crystal  symmetry  case  functional  remark  result
BeO (10-10) (P6<sub>3</sub>mc)/Ag<sub>2</sub>BaS<sub>2</sub> (10-11) (P-3m1)  -  -  r2SCAN+rVV10 with HSE06 band edges  -  VBO (film relative to the substrate) -3.29 eV; CBO (film relative to the substrate) 4.31 eV
tetragonal Cu<sub>4</sub>Nb<sub>4</sub>TaSi<sub>4</sub>  I4/m, no. 87  -  r2SCAN meta-GGA  -  number of 3p electrons per silicon atom in filled states 3.1; occupied Si 3p band centre relative to E<sub>F</sub> -3.90 eV
Sr2NiCu3Si2  P3m1  (11-20) surface, 8.1 Å film  HSE03  doubtful: it includes the strain energy of another functional's geometry  surface energy per unit area 1.0 J/m2
rhombohedral BiNa<sub>2</sub>RbF<sub>6</sub>  R3, no. 146  -  r2SCAN shifted to the HSE06 gap  -  n<sub>o</sub>(589 nm) 1.55; n (E ∥ c, λ = 589 nm) 1.52
orthorhombic SnHgRbTe<sub>3</sub>  Cmcm, no. 63  -  r2SCAN+rVV10  -  DOS at E<sub>F</sub> 0.40 per eV per atom
TbFeO3  Pnma  -  r2SCAN+U  -  one-dimensional rms displacement of Tb atoms at 298 K 0.067 Å; one-dimensional rms displacement of Fe atoms at 298 K 0.062 Å; one-dimensional rms displacement of O atoms at 298 K 0.075 Å
orthorhombic ordered LaSn<sub>0.5</sub>Si<sub>0.5</sub>  Amm2, no. 38  -  r2SCAN meta-GGA  -  44 component of the elastic stiffness tensor in Voigt notation 37.2 GPa; 55 component of the elastic stiffness tensor in Voigt notation 42.9 GPa; 66 component of the elastic stiffness tensor in Voigt notation 53.7 GPa
hexagonal BiInO<sub>2</sub>  P6<sub>3</sub>/mmc, no. 194  -  DFT-LDA  -  wavenumber of the lowest-lying optical phonon at the Brillouin zone centre (negative if imaginary) 33.05 1/cm